Computed values

Pt3Zn on InP(001) | r2SCAN | interface energy: -0.06 J/m²
CuGa2/gallium phosphide (100) interface | r2SCAN | interface energy: 0.86 J/m²
tungsten disilicide/silicon (110) interface, with Se segregated at the interface | r2SCAN | interface energy: 1.58 J/m²
rhodium/H-terminated diamond (111) interface | r2SCAN | interface energy: 1.39 J/m²
Nb6C5/cadmium selenide (10-10) interface | r2SCAN | interface energy: 1.04 J/m²
nickel monoaluminide/c-BN (110) interface | r2SCAN | interface energy: 3.84 J/m²
ZrCu5/gallium nitride (10-10) interface | r2SCAN | interface energy: 0.51 J/m²
YRh5 on GaAs(001) | r2SCAN | interface energy: -0.77 J/m²
ruthenium/gallium nitride (10-10) interface | r2SCAN | interface energy: 2.95 J/m²
gadolinium/SiGe (100) interface | r2SCAN | interface energy: -2.63 J/m²
Nb3Au2/InGaAs2 (001) interface | r2SCAN | interface energy: 0.36 J/m²
PtCoO2/diamond (100) interface | r2SCAN | interface energy: 2.39 J/m²
pentaniobium trisilicide/silicon (100) interface, with Zr segregated at the interface | r2SCAN | interface energy: 1.11 J/m²
ZrRu2/AlGaN2 (000-1) interface | r2SCAN | interface energy: -1.20 J/m²
Ga on GaN(000-1) | r2SCAN | interface energy: 0.93 J/m²
titanium digermanide/SiGe (100) interface | r2SCAN | interface energy: 1.26 J/m²
titanium diantimonide/3C-SiC (100) interface | r2SCAN | interface energy: 1.95 J/m²
titanium silicon carbide/gallium nitride (10-10) interface | r2SCAN | interface energy: -0.54 J/m²
Nb3Ir/silicon (111) interface | r2SCAN | interface energy: 0.17 J/m²
WSi2 on N-terminated diamond(001) | r2SCAN | interface energy: 4.52 J/m²
erbium/AlGaSb2 (001) interface | r2SCAN | interface energy: -1.96 J/m²
niobium diboride/zinc oxide (10-10) interface | r2SCAN | interface energy: 0.26 J/m²
NbSi2 on GaAs(001) | r2SCAN | interface energy: 1.46 J/m²
NbCrN/SiGe (100) interface | r2SCAN | interface energy: 0.69 J/m²
Sc5Si3/silicon (111) interface, with Se segregated at the interface | r2SCAN | interface energy: -0.06 J/m²
CoGa3/zinc oxide (0001) interface | r2SCAN | interface energy: 0.93 J/m²
Ni2Si on AlP(110) | r2SCAN | interface energy: 1.31 J/m²
scandium arsenide/3C-SiC (100) interface | r2SCAN | interface energy: 2.47 J/m²
strontium/silicon (100) interface | r2SCAN | interface energy: -0.51 J/m²
Pd2Ga on GaN(10-10) | r2SCAN | interface energy: 1.40 J/m²
Pt3Si/β-Ga2O3 (100) interface | r2SCAN | interface energy: 1.31 J/m²
RhSn on α-Ga2O3(11-20) | r2SCAN | interface energy: 1.31 J/m²